* Pd14Ag4Hg16Cd15S10 in P-4m2: r2SCAN+rVV10 enthalpy of formation -0.4 eV/atom
* Pnma SrCaSi(001)/Pm-3m thallium chloride (110): r2SCAN+rVV10 work per unit area to separate the interface into two free surfaces 1.15 J/m², shortest nearest-neighbour distance across the interface 2.67 Å, dipole potential step across the interface -0.95 eV
* CdAl2TeO6 in C2/c: r²SCAN average volume of cadmium atoms by Bader partitioning 14.1 Å³, average volume of aluminum atoms by Bader partitioning 3.6 Å³, average volume of tellurium atoms by Bader partitioning 15.5 Å³, average volume of oxygen atoms by Bader partitioning 15.0 Å³
* tetragonal WSn2 in I4/mcm: HSE06 min. optical phonon freq. at Γ (imag. as negative) 105.8 cm^-1
* monoclinic terbium disulfide in P2_1/c: HSE06 S_undoped(600 K) 74 μV/K, S_undoped(900 K) 69 μV/K
* WMoS4 in Pmma: rev-vdW-DF2 E_rel (reference: P-6m2 ordering, 0% unlike pairs) -2.225 meV/atom
* orthorhombic Mg5ScPd3Zn3 in Imm2: SOGGA enthalpy of formation -0.4 eV/atom
* tetragonal VMnGa2 in P4/mmm: r²SCAN net magnetization 0.51 T, spin polarisation at the Fermi level 16 %
* triclinic C12H16NiO2Se8 in P-1: r2SCAN+D3(BJ) theoretical lowest direct bandgap 0.374 eV
* I4/mmm TaNi2(001)/Fm-3m barium oxide (100): r2SCAN+rVV10 shortest nearest-neighbour distance across the interface 1.93 Å, dipole potential step across the interface 3.81 eV
* tetragonal La2Au2Sn in P4/mbm: r²SCAN optical dielectric constant (real part, 633 nm) -5.7, imaginary relative permittivity (2nk) at 633 nm 19
* tetragonal Zr3P in P4_2/n, (1 0 0) facet, Zr termination above P: r²SCAN shift of the outer Zr atoms toward the vacuum, relative to the slab midplane -0.21 Å
* tetragonal ordered Hf0.5Zr0.5PdCuIn in P-4m2: r²SCAN unscreened Drude plasma energy 4.02 eV, position of the lowest plasmon resonance 13.31 eV, quasi-static Q_LSPR (−ε_1/ε_2) at 633 nm 0.07, solar-weighted absorptance of an optically thick sample 49 %, T_vis of a 10 nm film 37 %, hyperbolic spectral bandwidth Δ(ħω) 0.00 eV
* tetragonal TaCuSi2 in P4/nmm: r²SCAN L* 79, a* 0.00, CIE b* 2, colour coordinate C* (CIELAB) 2
* trigonal Ba8Ti3Nb4O24 in P3m1: r²SCAN average Bader charge of Ba 1.60 e, average Bader charge of Ti 2.30 e, average Bader charge of Nb 2.78 e, average Bader charge of O -1.29 e
* monoclinic RbK2InBr4 in P2/m: r2SCAN+rVV10 elastic tensor component C46 7.5 GPa